Computed values

| formula | space group | method | remark | result |
|---|---|---|---|---|
| MnAu2 | I4/mmm | PBEsol | - | total spin moment 4.03 μB per formula unit |
| Mn₆ScGe₆ | #191 | r2SCAN | - | magnetic moment per formula unit 0.00 μB |
| MnZn₃O₄ | #31 | r2SCAN+U | - | magnetic moment 5.00 μB/formula unit |
| CsZnAs | P63/mmc | HSEsol | - | magnetic moment 0.00 μB per formula unit |
| lithium metathioborate | #122 | PBEsol | - | net moment 0.00 μB/formula unit |
| CdAsP | #5 | r2SCAN+rVV10 | - | net moment per formula unit 0.00 μB |
| Zr₂NaN₃ | #71 | PBEsol | - | magnetic moment 0.00 μB/formula unit |
| PtPd₂Co | #99 | r2SCAN | - | magnetic moment 3.05 μB/formula unit |
| FeAl | Pm-3m | rSCAN | other calculations of this phase find no net moment | magnetic moment 0.80 μB/formula unit |
| AlAuS₂ | #194 | B3LYP | - | net magnetic moment 0.00 μB/formula unit |
| MnCo₅MgO₁₂ | #1 | r2SCAN+U+rVV10 | - | net moment per formula unit 2.00 μB |
| Mo₂BeO₄ | #62 | r2SCAN+U | the magnetic order is undecided | magnetic moment 0.00 μB per formula unit |
| NaO₄ | #127 | r2SCAN | - | total spin moment 0.00 μB/formula unit |
| Ni3IrTa2Te4 | P21/m | r2SCAN+rVV10 | - | net magnetic moment per formula unit 0.00 μB |
| PuCsSeF₂ | #63 | r2SCAN+rVV10 | - | magnetic moment 5.0 μB/formula unit |
| inverse trirutile Cr₂TeO₆ | - | r2SCAN+U | - | magnetic moment per formula unit 0.00 μB |
| K2NiF4-type potassium tetrafluoromanganate(II) | - | HSE06 | - | magnetic moment 0.00 μB per formula unit |
| triiron aluminide | #223 | optPBE-vdW | - | total spin moment per formula unit 6.36 μB |
| FeMg₂F₆ | #225 | PBEsol | another spin order may be lower | total spin moment 4.42 μB/formula unit |
| UScSr₂O₆ | #225 | r2SCAN | - | total magnetic moment 0.00 μB per formula unit |
| RbCu2Si | P-6m2 | PBE | - | net magnetic moment 0.00 μB per formula unit |
| VHf₂Se₄Te₂ | #8 | HSE06+D3(BJ) | another spin order may be lower | magnetic moment 1.57 μB per formula unit |
| Cu₃TeS₃I | #160 | r2SCAN+rVV10 | - | magnetic moment 0.00 μB per formula unit |
| Sc₇La₈CaO₂₄ | #2 | HSE06 | the magnetic order is undecided | total spin moment per formula unit 1.00 μB |